| compound | space group | theory | result | lab value |
|---|---|---|---|---|
| CsKLiI3 | Cmcm | r2SCAN+rVV10 | E above hull 16 meV per atom; energy of cohesion 2.88 eV atom⁻¹; density ρ 3.65 g/cm^3; energy of formation including the spin-orbit interaction -1.591 eV atom⁻¹ | - |
| La5Al | C2/m | r²SCAN | E above hull 51 meV per atom; energy of cohesion 4.00 eV atom⁻¹; density ρ 5.70 g/cm^3 | - |
| FrRbSnO3 | C2/c | r²SCAN | E above hull 2 meV per atom; density ρ 6.18 g/cm^3; energy of formation including the spin-orbit interaction -1.713 eV atom⁻¹ | - |
| Li4InRh3O8 | R-3m | r²SCAN | E above hull 15 meV per atom; energy of cohesion 4.53 eV atom⁻¹; density ρ 6.17 g/cm^3 | - |
| SrCd2Br6 | C2/m | r2SCAN+rVV10 | E above hull 106 meV per atom; energy of cohesion 2.90 eV atom⁻¹; density ρ 4.27 g/cm^3 | - |
| Cs2RbSn2F7 | C2/m | r²SCAN | E above hull 66 meV per atom; energy of cohesion 3.91 eV atom⁻¹; density ρ 4.28 g/cm^3; energy of formation including the spin-orbit interaction -2.670 eV atom⁻¹ | - |
| Sr2Ag2AsP | P-6m2 | r²SCAN | E above hull 5 meV per atom; energy of cohesion 3.50 eV atom⁻¹; density ρ 5.70 g/cm^3 | - |
| bismuth selenide | P21/m | r2SCAN+rVV10 | E above hull 36 meV per atom; energy of cohesion 3.04 eV atom⁻¹; density ρ 7.06 g/cm^3; energy of formation including the spin-orbit interaction -0.294 eV atom⁻¹ | Bi2Se3 (R-3m): cohesive energy = 2.62 eV per atom (heats of formation), formation enthalpy = -33.45 kcal/mol (298 K, thermochemical measurement); Bi2Se3 (tetradymite, R-3m): density = 7.51 g/cm³ |
| K2Na2OsO6 | C2/m | r²SCAN | E above hull 24 meV per atom; energy of cohesion 4.18 eV atom⁻¹; density ρ 4.10 g/cm^3; energy of formation including the spin-orbit interaction -1.541 eV atom⁻¹ | - |
| GaICl6 | P21 | r2SCAN+rVV10 | E above hull 0.0 meV per atom; energy of cohesion 2.42 eV atom⁻¹; density ρ 2.99 g/cm^3; energy of formation including the spin-orbit interaction -0.882 eV atom⁻¹ | - |
| Li4GaAl3O8 | R-3m | r²SCAN | E above hull 18 meV per atom; energy of cohesion 5.43 eV atom⁻¹; density ρ 3.88 g/cm^3 | - |
| AlVO4 | P63mc | r²SCAN | E above hull 39 meV per atom; energy of cohesion 6.09 eV atom⁻¹; density ρ 1.88 g/cm^3 | - |